Simulation summary

[r²SCAN] LiBGeS4 (I-4), I-4 order with 78% unlike pairs: energy relative to the I-4 order with 100% unlike pairs = 35.98 meV/atom